## orthorhombic Ir1 O8 Ru3 [Immm]
r2SCAN meta-GGA results
mean linear thermal expansion at 300 K: 4.5 ppm/K
mean linear thermal expansion from 300 to 1000 K: 6.0 ppm/K
fully quasi harmonic thermal expansion at 300 K: 4.5 ppm/K
mean Gruneisen parameter at 300 K: 1.23
thermal pressure at 300 K: 3.5 MPa/K
zero point swelling: 0.71 % of volume

## trigonal B1 O5 Si1 Y1 [P31], absolute temperature 300 K
r2SCAN meta-GGA results
cubic forces at classical thermal displacements percent of harmonic: 12
four phonon percent of heat carrying phonons scattering: 9
tunnelling percent of conductivity: 14

## pyrite platinum dinitride, +2.4% (001) biaxial strain
QSGW results
theoretical smallest direct gap: 1.881 eV

## rhombohedral Fe3 Mn1 Ta2 [R-3m]
r2SCAN meta-GGA results
bulk modulus: 190 GPa

## orthorhombic Ag1 W5 [Cmmm]
MACE-MPA-0 (machine-learned potential) results
remark: without LO-TO splitting
highest zone-center phonon: 164 cm⁻¹

## monoclinic Fe4 Ge1 O8 [C2/m]
r2SCAN+U results
bulk modulus: 164 GPa

## monoclinic Ac2 Cs3 O6 Pr1 [C2/m]
r2SCAN meta-GGA results
electron density of states mass: 1.2 m_e
effective density of conduction states at 300 K: 3.2e+19 per cm³
distance to the next conduction band: 0.80 eV
hole mass: 1.7 m_e
hole density of states mass: 5.1 m_e
effective density of valence states at 300 K: 2.9e+20 per cm³

## Mg4Ir2GeSi [P-6m2]
PBEsol + spin-orbit coupling results
highest phonon energy: 49 meV

## Zr2NiP0.5As1.5 [P63/mmc], configurationally random alloy
r2SCAN meta-GGA results
formation energy: -1.21 eV per atom

## BaCu2F8 [C2]
r2SCAN meta-GGA results
mean Bader charge (Ba): 1.79 e
mean Bader charge (Cu): 1.62 e
mean Bader charge (F): -0.63 e

## rhombohedral O6 Sc1 Sr2 W1 [R-3]
r2SCAN+U results
Curie Weiss temperature: -3.7 K

## triclinic ordered CuIn0.5Al0.5Se1.5S0.5 [P1], conduction electrons
r2SCAN + spin-orbit coupling results
remark: The undoped crystal's own electrons and holes change the coefficient by 10 μV/K or more up to 10¹⁸ per cm³ at 900 K, and the second set's often at heavier doping and lower temperature too. Those values hang on the gap, and on giving electrons and holes the same relaxation time. r2SCAN usually makes a gap too narrow. HSE06 gives these bands a gap of 1.55 eV
Seebeck coefficient at 600 K (doping 1e+18 per cm³): -332 μV/K
Seebeck coefficient at 600 K (doping 1e+19 per cm³): -155 μV/K
Seebeck coefficient at 600 K (doping 1e+20 per cm³): -53 μV/K

## monoclinic Ag2 S1 Si1 Te3 Zn1 [Cm]
PET-MAD-S 1.6 (machine-learned potential) results
bulk modulus: 48 GPa

## orthorhombic Cu1 Pd2 Ti3 [Cmmm]
r2SCAN meta-GGA results
states at the Fermi level: 0.77 per eV per atom

## monoclinic Ge4 Ir3 Pt1 [Pm]
r2SCAN meta-GGA results
elastic constant (C11): 381 GPa
elastic constant (C12): 143 GPa
elastic constant (C13): 133 GPa
elastic constant (C22): 215 GPa
elastic constant (C23): 142 GPa
elastic constant (C33): 262 GPa

## tetragonal Ga1 Ir2 Zn1 [P4/mmm], lattice parameters set to Ir2ZnAl values
DFT (PBEsol) results
resistivity times mean free path, ρλ (in the basal plane): 10.88 10⁻¹⁶ Ω m²
resistivity times mean free path, ρλ (along c): 11.64 10⁻¹⁶ Ω m²

## cubic HgPo (mercury polonide) [Fm-3m]
HSE06 hybrid DFT results
theoretical band gap: 0.00 eV

## tetragonal Ca2 Ge3 Pt4 Rh1 [P-4m2]
r2SCAN meta-GGA results
colour CIELAB (L*): 79
colour CIELAB (a*): 1
colour CIELAB (b*): 9
colour CIELAB (C*): 9

## orthorhombic Al1 Sr2 Zn2 [Immm]
r2SCAN meta-GGA results
elastic constant (C11): 101 GPa
elastic constant (C12): 30.8 GPa
elastic constant (C13): 9.3 GPa
elastic constant (C22): 33.5 GPa
elastic constant (C23): 21.0 GPa
elastic constant (C33): 72.1 GPa

## tetragonal Ba2 F8 La1 Na1 [I-4m2]
r2SCAN meta-GGA results
mean Bader charge (Na): 0.93 e
mean Bader charge (Ba): 1.71 e
mean Bader charge (La): 2.36 e
mean Bader charge (F): -0.84 e

## trigonal Fr3 O6 Rb1 Te2 [P-3m1]
r2SCAN+rVV10 shifted to the HSE06 gap results
refractive index at 589 nm (across c): 1.83
refractive index at 589 nm (along c): 1.76

## scheelite-type potassium tetraoxorhenate(VII), p-type transport
HSE06 + spin-orbit coupling results
remark: The holes are so heavy that they may hop rather than move in bands, which the calculation assumes
Seebeck coefficient at 300 K (doping 1e+18 per cm³): 780 μV/K
Seebeck coefficient at 300 K (doping 1e+19 per cm³): 582 μV/K
Seebeck coefficient at 300 K (doping 1e+20 per cm³): 386 μV/K
Seebeck coefficient at 300 K (doping 1e+21 per cm³): 206 μV/K

## α-sodium disulphide [P-62m]
r2SCAN meta-GGA results
electronic permittivity: 3.48
ionic permittivity: 3.01
refractive index: 1.86
birefringence: 0.418
reflectance below the gap: 0.091
electronic polarisability: 9.62 Å³ per formula unit

## tetragonal Fe1 Ir1 Pd1 Rh1 [P4mm]
r2SCAN meta-GGA results
states at the Fermi level per eV per atom of its element (Fe 3d): 0.71
states at the Fermi level per eV per atom of its element (Rh 4d): 1.44
states at the Fermi level per eV per atom of its element (Ir 5d): 0.92
states at the Fermi level per eV per atom of its element (Pd 4d): 0.64